formula, symmetry, theory, result
titanium cobalt selenide (TiCo₂Se₃), P2₁/m, r2SCAN+rVV10, unit cell volume 234.8 Å³; number of atoms in the cell 12
beryllium cadmium mercury selenide (BeCd₂Hg₂Se₅), I-4m2, GGA-PBEsol, unit cell volume 517.0 Å³; number of formula units Z 2; volume per atom 25.85 Å³